First-principles data

pyrochlore Ho2O7Ru2 by DFT (r2SCAN) => net moment without 4f moments 0.00 μB per formula unit
Co9NdSi4 [I4/mcm, no. 140] by DFT (r2SCAN) => net moment without 4f moments 10.12 μB per formula unit, magnetisation without 4f moments 0.69 T, spin polarisation at Fermi level percent without 4f moments 47
ErRh3B [Pm-3m] by DFT (r2SCAN) => net moment without 4f moments 0.48 μB per formula unit, magnetisation without 4f moments 0.078 T, spin polarisation at Fermi level percent without 4f moments 5